Computed values

We ran r2SCAN+rVV10 on Cs5PdAs2 (P63/mmc, #194) and found that its D(EF) is 0.60 per eV per atom. When CsCr5Te8 (C2/m, #12) is calculated with r2SCAN+rVV10, the D(EF) is 0.21 per eV per atom. When Ba4Zn2Si21 (Ama2, #40) is calculated with DFT-r2SCAN, the D(EF) is 0.46 per eV per atom. We ran DFT-r2SCAN on YCu8Al4 (I4/mmm, #139) and found that its D(EF) is 0.36 per eV per atom. When YPdPtIn (P-3m1) is calculated with DFT-r2SCAN, the D(EF) is 0.55 per eV per atom. When NaPd3Ge2 (Imma, #74) is calculated with DFT-r2SCAN, the D(EF) is 0.20 per eV per atom. When CaY2CSb (P4/mmm, #123) is calculated with DFT-r2SCAN, the D(EF) is 0.39 per eV per atom. When SrRu2Ge2 (Fddd, #70) is calculated with DFT-r2SCAN, the D(EF) is 0.20 per eV per atom. We ran DFT-r2SCAN on RhGeO4 (Cmmm, #65) and found that its D(EF) is 0.13 per eV per atom. We ran DFT-r2SCAN on Zr2IrAu (Amm2, #38) and found that its D(EF) is 0.58 per eV per atom. We ran DFT-r2SCAN on Mg2ScS3 (P-3m1, #164) and found that its D(EF) is 0.26 per eV per atom. When Sr2AuSn3 (Fmmm, #69) is calculated with DFT-r2SCAN, the D(EF) is 0.24 per eV per atom.